## sodium trititanate [P2_1/m]
HSE06, on the structure from r2SCANh, of the electrons alone, at long wavelengths results
HSE06 refractive index: 1.956
Δn (HSE06): 0.223

## vanadium monoxide [Pmmn]
HSE06, on the structure from r2SCAN+U, of the electrons alone, at long wavelengths results
HSE06 refractive index: 2.349
Δn (HSE06): 0.113

## CsRbLuGaO4 [I-4]
HSE06, on the structure from r2SCANh, of the electrons alone, at long wavelengths results
HSE06 refractive index: 1.722
Δn (HSE06): 0.024